Computed values

[DFT (r2SCAN)] Ti6Sn2P in P-62m, #189: conventional cell volume (Z = 1) = 157.2 Å³, volume per atom = 17.47 Å³
[DFT (PBEsol)] CaIn9 in P63mc, #186: conventional cell volume (20 atoms) = 537.4 Å³
[DFT (r2SCAN)] PmPt6Bi in Fm-3m, #225: conventional cell volume (32 atoms) = 569.6 Å³
[r²SCAN+rVV10] Cs3K(TeO3)2 in P321: conventional cell volume = 281.8 Å³, number of formula units Z = 1